Calculated properties

Compound; Symmetry; Method; Electronic density of states at the Fermi level N(EF) [per eV per atom]
Ba2PdAu; P21/m; r2SCAN meta-GGA; 0.61
Cs₃KMg₂F₉; P3̄m1; r2SCAN meta-GGA; 0.79
FeRuSi₂; P4/mmm; r2SCAN meta-GGA; 0.18
MgIn₄SnSe₈; R3m; r2SCAN+rVV10; 0.27
Sc₃CoB₇; Cmcm; r2SCAN meta-GGA; 0.34
Pt₄Cu₂Ga; P1; r2SCAN meta-GGA; 0.40
Mg₄CuAu₅; P4/mmm; r2SCAN meta-GGA; 0.25
SrNiPtSi₂; I4̄m2; r2SCAN meta-GGA; 0.55
Ca₂YMg; P4mm; r2SCAN meta-GGA; 0.88
BiPd₂F₈; C2/m; r2SCAN+rVV10; 0.10
TiV₂Te₆; C2/m; r2SCAN+rVV10; 0.44
Ti₃NbS₆; R3̄; r2SCAN meta-GGA; 0.49